Calculated properties

Formula & Symmetry & Theory & Remark & Result \\
\hline
ZnSnP$_{2}$ & C2, No. 5 & DFT-r2SCAN & - & unit cell volume (Z = 16) 1450 Å³ \\
Ir$_{4}$CuGa$_{3}$ & I4/mmm, No. 139 & DFT-PBEsol & - & unit cell volume (Z = 2) 214.9 Å³ \\
ScZn$_{5}$ & F$\bar{4}$3m, No. 216 & DFT-r2SCAN & - & unit cell volume (24 atoms) 375.4 Å³; volume per atom 15.64 Å³ \\
TaNbSi & P3m1, No. 156 & DFT-PBE & - & unit cell volume 53.40 Å³; number of formula units Z 1 \\
Ti$_{3}$Ta$_{2}$Co$_{4}$Cu & P4mm, No. 99 & MACE-MPA-0 (machine-learned potential) & doubtful: it relaxed to a cell whose proportions differ from the given one's by over 8% & unit cell volume (Z = 1) 137.9 Å³ \\
Ag3In3TeSe5 & Cm & DFT-HSE06 & - & unit cell volume 567.6 Å³; number of atoms in the cell 24; volume per atom 23.65 Å³ \\
L12 Pt$_{3}$Sn & - & vdW-DF-cx & - & unit cell volume 64.79 Å³; number of formula units Z 1 \\
SrAg2SnS4 & I222 & BLYP & - & unit cell volume (16 atoms) 443.5 Å³ \\